When electrons in TlAlSiO4 (Pnma) is calculated with r²SCAN + SOC, the Seebeck coefficient at 300 K (doping 1e+18 per cm³) is -420 μV/K, the Seebeck coefficient at 300 K (doping 1e+19 per cm³) is -228 μV/K and the Seebeck coefficient at 300 K (doping 1e+20 per cm³) is -77 μV/K.

When electrons in the conduction band of PdSr$_{4}$O$_{6}$ (R$\bar{3}$c) is calculated with r²SCAN + SOC, the Seebeck coefficient at 300 K (doping 1e+18 per cm³) is -737 μV/K, the Seebeck coefficient at 300 K (doping 1e+19 per cm³) is -538 μV/K, the Seebeck coefficient at 300 K (doping 1e+20 per cm³) is -342 μV/K and the Seebeck coefficient at 300 K (doping 1e+21 per cm³) is -158 μV/K.

We ran r²SCAN + SOC on electrons in the conduction band of Ge$_{3}$Si$_{2}$O$_{25}$P$_{6}$ (P$\bar{3}$1c) and found that its Seebeck coefficient at 300 K (doping 1e+18 per cm³) is -436 μV/K, its Seebeck coefficient at 300 K (doping 1e+19 per cm³) is -243 μV/K, its Seebeck coefficient at 300 K (doping 1e+20 per cm³) is -93 μV/K and its Seebeck coefficient at 300 K (doping 1e+21 per cm³) is -17 μV/K.

When holes in the valence band of LiMo$_{2}$O$_{9}$As (Pmmn) is calculated with HSE06 + SOC, the Seebeck coefficient at 300 K (doping 1e+18 per cm³) is 727 μV/K, the Seebeck coefficient at 300 K (doping 1e+19 per cm³) is 528 μV/K, the Seebeck coefficient at 300 K (doping 1e+20 per cm³) is 330 μV/K and the Seebeck coefficient at 300 K (doping 1e+21 per cm³) is 138 μV/K.

We ran r²SCAN + SOC on electrons in the conduction band of barium zincate (BaZnO$_{2}$) (P3$_{1}$21) and found that its Seebeck coefficient at 300 K (doping 1e+18 per cm³) is -374 μV/K, its Seebeck coefficient at 300 K (doping 1e+19 per cm³) is -186 μV/K and its Seebeck coefficient at 300 K (doping 1e+20 per cm³) is -56 μV/K.

When electrons in the conduction band of laurionite-type lead hydroxybromide is calculated with r²SCAN + SOC, the Seebeck coefficient at 300 K (doping 1e+18 per cm³) is -591 μV/K, the Seebeck coefficient at 300 K (doping 1e+19 per cm³) is -394 μV/K, the Seebeck coefficient at 300 K (doping 1e+20 per cm³) is -205 μV/K and the Seebeck coefficient at 300 K (doping 1e+21 per cm³) is -63 μV/K.

When holes in the valence band of NiN$_{2}$Se$_{2}$ (C2/m) is calculated with r²SCAN + SOC (remark: The undoped crystal's own electrons and holes change the coefficient by 10 μV/K or more up to 10²⁰ per cm³ at 300 K, up to 10²⁰ at 600 K and up to 10²⁰ at 900 K, and the second set's often at heavier doping and lower temperature too. Those values, of which some even have their sign reversed, hang on the gap, and on giving electrons and holes the same relaxation time. r2SCAN usually makes a gap too narrow. HSE06 gives these bands a gap of 0.30 eV), the Seebeck coefficient at 300 K (doping 1e+18 per cm³) is -47 μV/K, the Seebeck coefficient at 300 K (doping 1e+19 per cm³) is -25 μV/K, the Seebeck coefficient at 300 K (doping 1e+20 per cm³) is 73 μV/K and the Seebeck coefficient at 300 K (doping 1e+21 per cm³) is 26 μV/K.

We ran HSE06 + SOC on electrons in the conduction band of LiB$_{6}$C (Amm2) and found that its Seebeck coefficient at 300 K (doping 1e+18 per cm³) is -350 μV/K, its Seebeck coefficient at 300 K (doping 1e+19 per cm³) is -165 μV/K and its Seebeck coefficient at 300 K (doping 1e+20 per cm³) is -46 μV/K.

When electrons in the conduction band of gallium(III) sulfide (Ga$_{2}$S$_{3}$) (I4$_{1}$md) is calculated with r²SCAN + SOC, the Seebeck coefficient at 300 K (doping 1e+18 per cm³) is -546 μV/K, the Seebeck coefficient at 300 K (doping 1e+19 per cm³) is -350 μV/K, the Seebeck coefficient at 300 K (doping 1e+20 per cm³) is -166 μV/K and the Seebeck coefficient at 300 K (doping 1e+21 per cm³) is -51 μV/K.

When electrons in the conduction band of cesium dihydrogen arsenate (CsH$_{2}$AsO$_{4}$) (Fdd2) is calculated with r²SCAN + SOC, the Seebeck coefficient at 300 K (doping 1e+18 per cm³) is -407 μV/K, the Seebeck coefficient at 300 K (doping 1e+19 per cm³) is -216 μV/K and the Seebeck coefficient at 300 K (doping 1e+20 per cm³) is -70 μV/K.

When electrons in the conduction band of thallium dihydrogen phosphite (TlH$_{2}$PO$_{3}$) (Pna2$_{1}$) is calculated with HSE06 + SOC, the Seebeck coefficient at 300 K (doping 1e+18 per cm³) is -471 μV/K, the Seebeck coefficient at 300 K (doping 1e+19 per cm³) is -277 μV/K, the Seebeck coefficient at 300 K (doping 1e+20 per cm³) is -109 μV/K and the Seebeck coefficient at 300 K (doping 1e+21 per cm³) is -26 μV/K.

We ran r²SCAN + SOC on holes in IrTaO4 (I41md) (remark: The undoped crystal's own electrons and holes change the coefficient by 10 μV/K or more up to 10¹⁸ per cm³ at 900 K, and the second set's often at heavier doping and lower temperature too. Those values hang on the gap, and on giving electrons and holes the same relaxation time. r2SCAN usually makes a gap too narrow. HSE06 gives these bands a gap of 2.34 eV) and found that its Seebeck coefficient at 300 K (doping 1e+18 per cm³) is 609 μV/K, its Seebeck coefficient at 300 K (doping 1e+19 per cm³) is 412 μV/K, its Seebeck coefficient at 300 K (doping 1e+20 per cm³) is 221 μV/K and its Seebeck coefficient at 300 K (doping 1e+21 per cm³) is 75 μV/K.

We ran HSE06 + SOC on electrons in the conduction band of Al$_{2}$BaAs$_{2}$ (P2$_{1}$/c) and found that its Seebeck coefficient at 300 K (doping 1e+18 per cm³) is -488 μV/K, its Seebeck coefficient at 300 K (doping 1e+19 per cm³) is -295 μV/K, its Seebeck coefficient at 300 K (doping 1e+20 per cm³) is -137 μV/K and its Seebeck coefficient at 300 K (doping 1e+21 per cm³) is -44 μV/K.

When holes in the valence band of double perovskite lanthanum zinc titanate is calculated with HSE06 + SOC, the Seebeck coefficient at 300 K (doping 1e+18 per cm³) is 562 μV/K, the Seebeck coefficient at 300 K (doping 1e+19 per cm³) is 369 μV/K, the Seebeck coefficient at 300 K (doping 1e+20 per cm³) is 210 μV/K and the Seebeck coefficient at 300 K (doping 1e+21 per cm³) is 101 μV/K.

When electrons in the conduction band of BiAgBaSe$_{3}$ (P2$_{1}$/m) is calculated with HSE06 + SOC, the Seebeck coefficient at 300 K (doping 1e+18 per cm³) is -436 μV/K, the Seebeck coefficient at 300 K (doping 1e+19 per cm³) is -243 μV/K, the Seebeck coefficient at 300 K (doping 1e+20 per cm³) is -77 μV/K and the Seebeck coefficient at 300 K (doping 1e+21 per cm³) is -4 μV/K.

When holes in the valence band of CdBaS$_{2}$ (Pnma) is calculated with r²SCAN + SOC, the Seebeck coefficient at 300 K (doping 1e+18 per cm³) is 603 μV/K, the Seebeck coefficient at 300 K (doping 1e+19 per cm³) is 406 μV/K, the Seebeck coefficient at 300 K (doping 1e+20 per cm³) is 219 μV/K and the Seebeck coefficient at 300 K (doping 1e+21 per cm³) is 67 μV/K.

When electrons in the conduction band of IrSF (P3m1) is calculated with r²SCAN + SOC (remark: The undoped crystal's own electrons and holes change the coefficient by 10 μV/K or more up to 10¹⁸ per cm³ at 900 K, and the second set's often at heavier doping and lower temperature too. Those values hang on the gap, and on giving electrons and holes the same relaxation time. r2SCAN usually makes a gap too narrow. HSE06 gives these bands a gap of 1.90 eV), the Seebeck coefficient at 300 K (doping 1e+18 per cm³) is -717 μV/K, the Seebeck coefficient at 300 K (doping 1e+19 per cm³) is -519 μV/K, the Seebeck coefficient at 300 K (doping 1e+20 per cm³) is -322 μV/K and the Seebeck coefficient at 300 K (doping 1e+21 per cm³) is -135 μV/K.

When holes in the valence band of melilite-type ZnSr$_{2}$Ge$_{2}$O$_{7}$ is calculated with r²SCAN + SOC (remark: The holes are so heavy that they may hop rather than move in bands, which the calculation assumes), the Seebeck coefficient at 300 K (doping 1e+18 per cm³) is 750 μV/K, the Seebeck coefficient at 300 K (doping 1e+19 per cm³) is 552 μV/K, the Seebeck coefficient at 300 K (doping 1e+20 per cm³) is 355 μV/K and the Seebeck coefficient at 300 K (doping 1e+21 per cm³) is 172 μV/K.

We ran r²SCAN + SOC on electrons in the conduction band of 1T-tin diselenide (remark: The undoped crystal's own electrons and holes change the coefficient by 10 μV/K or more up to 10¹⁹ per cm³ at 900 K, and the second set's often at heavier doping and lower temperature too. Those values hang on the gap, and on giving electrons and holes the same relaxation time. r2SCAN usually makes a gap too narrow. HSE06 gives these bands a gap of 1.21 eV) and found that its Seebeck coefficient at 300 K (doping 1e+18 per cm³) is -527 μV/K, its Seebeck coefficient at 300 K (doping 1e+19 per cm³) is -331 μV/K, its Seebeck coefficient at 300 K (doping 1e+20 per cm³) is -151 μV/K and its Seebeck coefficient at 300 K (doping 1e+21 per cm³) is -36 μV/K.

When holes in the valence band of Y$_{7}$LaO$_{12}$ (I2$_{1}$2$_{1}$2$_{1}$) is calculated with HSE06 + SOC, the Seebeck coefficient at 300 K (doping 1e+18 per cm³) is 672 μV/K, the Seebeck coefficient at 300 K (doping 1e+19 per cm³) is 474 μV/K, the Seebeck coefficient at 300 K (doping 1e+20 per cm³) is 276 μV/K and the Seebeck coefficient at 300 K (doping 1e+21 per cm³) is 80 μV/K.

We ran r²SCAN + SOC on electrons in the conduction band of ordered Sr$_{0.5}$Ca$_{0.5}$TiO$_{3}$ (Pmc2$_{1}$) and found that its Seebeck coefficient at 300 K (doping 1e+18 per cm³) is -564 μV/K, its Seebeck coefficient at 300 K (doping 1e+19 per cm³) is -372 μV/K, its Seebeck coefficient at 300 K (doping 1e+20 per cm³) is -218 μV/K and its Seebeck coefficient at 300 K (doping 1e+21 per cm³) is -106 μV/K.

When holes in the valence band of Ba$_{5}$Si$_{8}$O$_{21}$ (C2/c) is calculated with r²SCAN + SOC (remark: The holes are so heavy that they may hop rather than move in bands, which the calculation assumes), the Seebeck coefficient at 300 K (doping 1e+18 per cm³) is 702 μV/K, the Seebeck coefficient at 300 K (doping 1e+19 per cm³) is 503 μV/K, the Seebeck coefficient at 300 K (doping 1e+20 per cm³) is 304 μV/K and the Seebeck coefficient at 300 K (doping 1e+21 per cm³) is 102 μV/K.

When electrons in the conduction band of strontium gallium tantalate (Sr$_{2}$GaTaO$_{6}$) (I4/m) is calculated with HSE06 + SOC, the Seebeck coefficient at 300 K (doping 1e+18 per cm³) is -576 μV/K, the Seebeck coefficient at 300 K (doping 1e+19 per cm³) is -380 μV/K, the Seebeck coefficient at 300 K (doping 1e+20 per cm³) is -204 μV/K and the Seebeck coefficient at 300 K (doping 1e+21 per cm³) is -84 μV/K.

When holes in Cu2MgSnTe4 (I-42m) is calculated with r²SCAN + SOC (remark: The undoped crystal's own electrons and holes change the coefficient by 10 μV/K or more up to 10¹⁹ per cm³ at 600 K and up to 10²⁰ at 900 K, and the second set's often at heavier doping and lower temperature too. Those values, of which some even have their sign reversed, hang on the gap, and on giving electrons and holes the same relaxation time. r2SCAN usually makes a gap too narrow. HSE06 gives these bands a gap of 0.75 eV), the Seebeck coefficient at 300 K (doping 1e+18 per cm³) is 443 μV/K, the Seebeck coefficient at 300 K (doping 1e+19 per cm³) is 259 μV/K, the Seebeck coefficient at 300 K (doping 1e+20 per cm³) is 99 μV/K and the Seebeck coefficient at 300 K (doping 1e+21 per cm³) is 35 μV/K.